Compound, Space group, Functional, Result
Bi2FeAlO6, P4/mmm, CHGNet 0.3.0 (machine-learned potential), cell volume (Z = 1) 115.6 Å³
orthorhombic CoAl2SeO8, "Cmmm, orthorhombic", HSE06, cell volume (24 atoms) 212.0 Å³
tetragonal CaB2C2, "I4/mcm, tetragonal", r2SCAN, cell volume 212.2 Å³; number of formula units Z 4; volume per atom 10.61 Å³
BaCd11, I41/amd, r2SCAN, cell volume 1128 Å³; number of atoms in the cell 48; volume per atom 23.51 Å³